First-principles data

Q: What does r²SCAN give for LaMg2NbN4 [Pmn21] (at 300 K)?
A: The 3rd-order/2nd-order force ratio in percent for thermal displacements with classical statistics is 15, the 4ph percentage of the scattering rate of heat-carrying modes is 3 and the percentage of κ_lat carried by phonon coherences is 2.

Task: estimate the r²SCAN result for CuAuGa2S4 [I-4].
Answer: hydrostatic pressure coefficient of the energy gap 57.9 meV/GPa, theoretical slope of Eg versus the natural logarithm of volume -4.76 eV, theoretical volume deformation potential of the minimum direct band gap -4.76 eV and hydrostatic bulk modulus 82.4 GPa

Q: What does HSE give for a (110) slab of Zn2GeSiP4 [I-4] (top layer ZnGeP2, then ZnSiP2, from the bulk band edges)?
A: The E_vac − E_VBM is 5.78 eV.

Task: estimate the r2SCAN+rVV10 result for La2AgSb [P4/mmm].
Answer: N(EF) with SOC 0.68 per eV per atom